Compound & Space group & Theory & C_abs/V of a small sphere in water (400–700 nm) [μm²/μm³] & C_abs/V of a small sphere in water (700–1350 nm) [μm²/μm³] \\
\hline
La3Rh3Ga & Cmcm, #63 & DFT (r2SCAN) & 14 & 5.7 \\
Cu5Zn & Cmmm, #65 & DFT (r2SCAN) & 29 & 0.68 \\
Nb2V2GeSi & P4mm, #99 & DFT (r2SCAN) & 11 & 5.0 \\
BaCaAg2Zn2 & P-3m1, #164 & DFT (r2SCAN) & 31 & 5.2 \\
YPdPt & Cmcm & DFT (r2SCAN) & 15 & 5.9 \\
Sr4Au3Ge & Pmm2, #25 & DFT (r2SCAN) & 28 & 9.4 \\
CuBi2 & C2/m, #12 & r²SCAN+rVV10 & 10 & 3.2 \\
Y2AgGa3 & P63/mmc, #194 & DFT (r2SCAN) & 16 & 4.3 \\